Calculated properties

Calculations on tetragonal SrZrO3 [I4/mcm] with PET-MAD-S 1.6 (machine-learned potential) yield a unit cell volume (20 atoms) of 277.6 Å³.

With PBEsol, we obtain for antifluorite K2Se [Fm-3m] a unit cell volume (12 atoms) of 442.2 Å³ and a volume per atom of 36.85 Å³.

With mBEEF, we obtain for Zr4MoN3 [P63/mmc] a unit cell volume of 221.5 Å³ and a number of formula units Z of 2.

With r2SCAN, we obtain for BaLaAgTe3 [Cmcm] a unit cell volume of 840.5 Å³ and a number of atoms in the cell of 24.

With r2SCAN, we obtain for NbRuFeIn [F-43m] a unit cell volume (16 atoms) of 242.0 Å³.

Calculations on Pd2P [Fm-3m] with PBEsol yield a unit cell volume (Z = 4) of 180.1 Å³ and a volume per atom of 15.01 Å³.

With r2SCAN0, we obtain for Sr3Y8CrF32 [Cm] a unit cell volume (88 atoms) of 1175 Å³.

With r2SCAN, we obtain for La2Co2Ge2C [C2/m] a unit cell volume (Z = 2) of 258.0 Å³.

Calculations on 4H-GaSe with r2SCAN+D3(BJ) yield a unit cell volume (Z = 8) of 391.4 Å³ and a volume per atom of 24.47 Å³.

Calculations on ZnAs2 [I4122] with r2SCAN+rVV10 yield a unit cell volume of 253.0 Å³ and a number of formula units Z of 4.

With r2SCAN, we obtain for L21 GdAg2In a unit cell volume (16 atoms) of 342.3 Å³.

Calculations on Y2AlGe2 [Immm] with r2SCAN yield a unit cell volume (Z = 2) of 213.5 Å³ and a volume per atom of 21.35 Å³.